Calculated properties

Crystal	Symmetry	Method	Plasmonic FOM (−Re ε/Im ε) at 633 nm	Fraction of incident sunlight absorbed by an opaque specimen [%]	Daylight transmittance of a 10 nm film [%]	Hyperbolic spectral bandwidth Δ(ħω) [eV]	⟨ε_2^inter⟩ (800–2500 nm)
Y4InAlO	Cmcm, orthorhombic	r2SCAN	0.22	47	37	0.00	32